Simulation summary

| formula | symmetry | case | method | remark | result |
|---|---|---|---|---|---|
| tantalum niobium nitride TaNb2N3 | Immm, no. 71 | - | DFT-PBEsol | - | atomic volume 10.5 Å³ per atom |
| hafnium zirconium bismuth antimonide HfZrBiSb | P-6m2, no. 187 | - | r2SCAN+rVV10 | - | average Hf Bader charge 1.46 e; average Zr Bader charge 1.41 e; average Bi Bader charge -1.25 e; average Sb Bader charge -1.62 e |
| SrYAgCl6 | P-31c | - | r2SCAN + spin-orbit coupling | - | hole-band spin splitting 0.00 meV; linear spin-splitting coefficient for holes 0.00 eV Å; spin-orbit-induced spin splitting in the conduction band 0.00 meV; conduction-band spin-splitting constant α 0.00 eV Å |
| ordered Ga0.5Al0.5P | R-3m, no. 166 | +3% biaxial strain in the (0001) plane, other dimensions held | DFT-r2SCAN | without LO-TO splitting | highest Γ-point phonon frequency 449 1/cm |